InCd3Mg3 in #146 was studied in r²SCAN, from the Fermi surface, where its directionally averaged Drude plasma energy equals 7.09 eV.
Within r²SCAN, from the Fermi surface, Co2Al3 in P-3m1 is found to have a directionally averaged Drude plasma energy of 4.76 eV.
Al4NiMg in #51 was studied in r²SCAN, from the Fermi surface, where its directionally averaged Drude plasma energy equals 5.05 eV.
A15 AlMo3 in #223 was studied in r²SCAN, from the Fermi surface, where its directionally averaged Drude plasma energy equals 4.20 eV.